Calculated properties

crystalline Mo3Ir gate on a-HfO2, with 2 interfacial O atoms per nm²
functional: DFT-r2SCAN
remark: a learned potential made the glass
vacuum work function of the electrode cleaved from the insulator: 5.012 eV
unrelaxed work of separation: 2.849 J/m^2

crystalline Ti3TaC4 on amorphous ZrO2 with 4.5 O/nm² between them
functional: DFT-r2SCAN
remark: a learned potential made the glass
vacuum work function of the electrode cleaved from the insulator: 5.033 eV

W3Co gate on a-ZrO2
functional: DFT-r2SCAN
remark: a learned potential made the glass
vacuum work function of the electrode cleaved from the insulator: 4.355 eV
unrelaxed work of separation: 3.265 J/m^2

Sb3Ta on amorphous ZrO2
functional: DFT-r2SCAN
remark: a learned potential made the glass
vacuum work function of the electrode cleaved from the insulator: 4.41 eV
unrelaxed work of separation: 0.378 J/m^2

TlZr on amorphous HfSiO4
functional: DFT-r2SCAN
remark: a learned potential made the glass
vacuum work function of the electrode cleaved from the insulator: 3.69 eV
unrelaxed work of separation: 0.783 J/m^2

Ta3Cd on amorphous HfO2
functional: DFT-r2SCAN
remark: a learned potential made the glass
vacuum work function of the electrode cleaved from the insulator: 3.890 eV
unrelaxed work of separation: 1.557 J/m^2